NbOI3 in C2; r2SCAN+rVV10; magnetic moment per atom 0.00 μB per atom
CsVF6 in F-43m; r2SCAN+rVV10; magnetic moment per atom 0.00 μB per atom
MgCu4As2 in R-3m; r²SCAN; magnetic moment per atom 0.00 μB per atom
aluminum tantalate in I4₁md; r²SCAN; magnetic moment per atom 0.00 μB per atom
Al(OH)F₂·H₂O in P-1; r2SCAN+rVV10; magnetic moment per atom 0.00 μB per atom
Eu(PF₆)Br in R3m; r2SCAN+rVV10 (remark: the magnetic order is undecided); magnetic moment per atom 0.78 μB per atom
ScBeGe in P63/mmc; GGA-PBE; magnetic moment per atom 0.00 μB per atom
rubidium dichloroiodide in R-3m; r²SCAN; magnetic moment per atom 0.00 μB per atom
EuSi(PO₄)₂ in C2/m; HSE; magnetic moment per atom 0.58 μB per atom
Rb₂TlAsI₆ in R-3; r2SCAN+rVV10; magnetic moment per atom 0.00 μB per atom
MnPtF₆ (manganese platinum fluoride) in R-3; r2SCAN+U; magnetic moment per atom 0.00 μB per atom
GaSi₂P in R3m; r²SCAN; magnetic moment per atom 0.00 μB per atom
Lu₂CdSnO₆ (lutetium cadmium tin oxide) in Cm; r2SCANh; magnetic moment per atom 0.00 μB per atom
CsTmS₂ (cesium thulium sulfide) in P6₃/mmc; r²SCAN (remark: 4f moments left out); magnetic moment per atom 0.00 μB per atom
RbKGe₂I₆ in P2₁; r²SCAN; magnetic moment per atom 0.00 μB per atom
Ta₅As₄ (tantalum arsenide) in I4/m; r²SCAN; magnetic moment per atom 0.00 μB per atom
RbPaF₆ (rubidium protactinium fluoride) in Fm-3m; r²SCAN; magnetic moment per atom 0.00 μB per atom
selenium oxybromide in P-1; r2SCAN+D4; magnetic moment per atom 0.00 μB per atom
Zn4BeTe5 in I-4; r2SCAN+rVV10; magnetic moment per atom 0.00 μB per atom
Zr₂OsPtSb₂ (zirconium osmium platinum antimonide) in P-4m2; r2SCAN+rVV10; magnetic moment per atom 0.00 μB per atom
NiCoFeO₄ (nickel cobalt iron oxide) in Imma; HSE; magnetic moment per atom 0.43 μB per atom
GaAlP2 in R3m; r²SCAN; magnetic moment per atom 0.00 μB per atom
thorium dicarbide in C2; r2SCAN+rVV10; magnetic moment per atom 0.00 μB per atom
NdGdO3 in Cmc21; r²SCAN (remark: 4f moments left out); magnetic moment per atom 0.00 μB per atom
RbBaNiH₆ (rubidium barium nickel hydride) in F-43m; r²SCAN; magnetic moment per atom 0.00 μB per atom
BaHfF6 in R-3; PBE0; magnetic moment per atom 0.00 μB per atom
AgBiO₂ (silver bismuth oxide) in C2/c; r²SCAN; magnetic moment per atom 0.00 μB per atom
RaEuO2 in R-3m; r²SCAN (remark: the magnetic order is undecided); magnetic moment per atom 1.72 μB per atom
Cr₅Ge₃ (chromium germanide) in I4/mcm; r²SCAN; magnetic moment per atom 0.00 μB per atom
Ru₃Rh₄P₄ (ruthenium rhodium phosphide) in P-6m2; r²SCAN (remark: the magnetic order is undecided); magnetic moment per atom 0.00 μB per atom
Zr₂PoO₆ in P-31m; r²SCAN; magnetic moment per atom 0.00 μB per atom
Ba2SnS4 in Ama2; GGA-PBE; magnetic moment per atom 0.00 μB per atom